Simulation summary

Crystal	Space group	Functional	Result
dilithium tetrafluoroberyllate (Li2BeF4)	No. 148	DFT-r2SCAN	volume of the conventional unit cell (hexagonal axes, 126 atoms) 1348 Å³
KGdO2	No. 166	DFT-HSE06	unit cell volume (hexagonal axes, 12 atoms) 200.5 Å³; volume per atom 16.71 Å³